Calculated properties

We ran r²SCAN on Ga$_2$PdSr$_2$ (C2/m) and found that its principal component of the electric field gradient at the palladium site is -5.43 ×10²¹ V/m², its Pd quadrupolar asymmetry parameter η$_Q$ is 0.82, its absolute value of the nuclear quadrupole coupling constant of palladium is 86.7 MHz and its highest-frequency Pd NQR line is 23.6 MHz. When BaCuSi$_2$ (Pmmn) is calculated with r²SCAN, the principal component of the electric field gradient at the barium site is 4.09 ×10²¹ V/m², the Ba quadrupolar asymmetry parameter η$_Q$ is 0.86, the absolute value of the nuclear quadrupole coupling constant of barium is 23.3 MHz, the highest-frequency Ba NQR line is 13.0 MHz, the principal component of the electric field gradient at the copper site is 0.87 ×10²¹ V/m² and the Cu quadrupolar asymmetry parameter η$_Q$ is 0.19. We ran r²SCAN on Mn2Pd3Au4 (C2/m) and found that its principal component of the electric field gradient at the manganese site is 0.35 ×10²¹ V/m², its Mn quadrupolar asymmetry parameter η$_Q$ is 0.63, its absolute value of the nuclear quadrupole coupling constant of manganese is 2.76 MHz and its highest-frequency Mn NQR line is 0.777 MHz. When C$_3$H$_9$ClN$_2$O$_2$ (P2$_1$) is calculated with r²SCAN+rVV10, the principal component of the electric field gradient at the chlorine site is -2.38 ×10²¹ V/m², the Cl quadrupolar asymmetry parameter η$_Q$ is 0.33, the absolute value of the nuclear quadrupole coupling constant of chlorine is 4.71 MHz and the highest-frequency Cl NQR line is 2.40 MHz. We ran r²SCAN on Al$_4$Ni$_{13}$Y$_6$ (Im-3m) and found that its principal component of the electric field gradient at the yttrium site is 3.37 ×10²¹ V/m², its Y quadrupolar asymmetry parameter η$_Q$ is 0.00, its principal component of the electric field gradient at the aluminum site is 3.44 ×10²¹ V/m², its Al quadrupolar asymmetry parameter η$_Q$ is 0.00, its absolute value of the nuclear quadrupole coupling constant of aluminum is 12.2 MHz and its highest-frequency Al NQR line is 3.66 MHz. We ran r²SCAN on Al$_2$CuZr$_2$ (C2/m) and found that its principal component of the electric field gradient at the copper site is 2.10 ×10²¹ V/m², its Cu quadrupolar asymmetry parameter η$_Q$ is 0.23, its absolute value of the nuclear quadrupole coupling constant of copper is 11.1 MHz and its highest-frequency Cu NQR line is 5.62 MHz. We ran r²SCAN on Be$_2$Na$_6$O$_5$ (P4$_2$/mnm) and found that its principal component of the electric field gradient at the beryllium site is 1.25 ×10²¹ V/m², its Be quadrupolar asymmetry parameter η$_Q$ is 0.28, its absolute value of the nuclear quadrupole coupling constant of beryllium is 1.59 MHz and its highest-frequency Be NQR line is 0.807 MHz. We ran r²SCAN on CrNi2Ir (Pmm2) and found that its principal component of the electric field gradient at the chromium site is 3.08 ×10²¹ V/m², its Cr quadrupolar asymmetry parameter η$_Q$ is 0.47, its absolute value of the nuclear quadrupole coupling constant of chromium is 11.2 MHz and its highest-frequency Cr NQR line is 5.79 MHz. When F$_5$PbTi (C2/c) is calculated with r²SCAN+U, the principal component of the electric field gradient at the lead site is 2.26 ×10²¹ V/m², the Pb quadrupolar asymmetry parameter η$_Q$ is 0.61, the principal component of the electric field gradient at the titanium site is 3.30 ×10²¹ V/m², the Ti quadrupolar asymmetry parameter η$_Q$ is 0.62, the absolute value of the nuclear quadrupole coupling constant of titanium is 19.7 MHz and the highest-frequency Ti NQR line is 4.05 MHz. We ran r²SCAN+rVV10 on Cs2HfBr4Cl2 (C2/m) and found that its principal component of the electric field gradient at the cesium site is 1.47 ×10²¹ V/m², its Cs quadrupolar asymmetry parameter η$_Q$ is 0.98, its absolute value of the nuclear quadrupole coupling constant of cesium is 0.122 MHz, its highest-frequency Cs NQR line is 0.023 MHz, its principal component of the electric field gradient at the hafnium site is -11.0 ×10²¹ V/m² and its Hf quadrupolar asymmetry parameter η$_Q$ is 0.03. When BBaCuLaO$_5$ (P4bm) is calculated with r²SCAN, the principal component of the electric field gradient at the boron site is 2.71 ×10²¹ V/m², the B quadrupolar asymmetry parameter η$_Q$ is 0.03, the absolute value of the nuclear quadrupole coupling constant of boron is 2.66 MHz and the highest-frequency B NQR line is 1.33 MHz. When K2LiAsBr6 (#148) is calculated with r²SCAN+rVV10, the principal component of the electric field gradient at the bromine site is 30.9 ×10²¹ V/m², the Br quadrupolar asymmetry parameter η$_Q$ is 0.01, the absolute value of the nuclear quadrupole coupling constant of bromine is 230 MHz and the highest-frequency Br NQR line is 115 MHz. We ran r²SCAN on Y4CuPSe2 (P2/m) and found that its principal component of the electric field gradient at the copper site is 2.04 ×10²¹ V/m², its Cu quadrupolar asymmetry parameter η$_Q$ is 0.98, its absolute value of the nuclear quadrupole coupling constant of copper is 10.9 MHz, its highest-frequency Cu NQR line is 6.24 MHz, its principal component of the electric field gradient at the phosphorus site is -0.43 ×10²¹ V/m² and its P quadrupolar asymmetry parameter η$_Q$ is 0.53. When Y2Rh5Zn2Sb (P4/mbm) is calculated with r²SCAN, the principal component of the electric field gradient at the yttrium site is -5.32 ×10²¹ V/m², the Y quadrupolar asymmetry parameter η$_Q$ is 0.04, the principal component of the electric field gradient at the zinc site is -4.87 ×10²¹ V/m², the Zn quadrupolar asymmetry parameter η$_Q$ is 0.10, the absolute value of the nuclear quadrupole coupling constant of zinc is 14.4 MHz and the highest-frequency Zn NQR line is 4.30 MHz. We ran r²SCAN on Sc2HfAl3 (Imma) and found that its principal component of the electric field gradient at the hafnium site is 7.02 ×10²¹ V/m², its Hf quadrupolar asymmetry parameter η$_Q$ is 0.43, its absolute value of the nuclear quadrupole coupling constant of hafnium is 572 MHz and its highest-frequency Hf NQR line is 120 MHz. We ran r²SCAN on Ca2YMg (P4mm) and found that its principal component of the electric field gradient at the yttrium site is 2.19 ×10²¹ V/m², its Y quadrupolar asymmetry parameter η$_Q$ is 0.22, its principal component of the electric field gradient at the magnesium site is 0.44 ×10²¹ V/m², its Mg quadrupolar asymmetry parameter η$_Q$ is 0.39, its absolute value of the nuclear quadrupole coupling constant of magnesium is 2.13 MHz and its highest-frequency Mg NQR line is 0.623 MHz.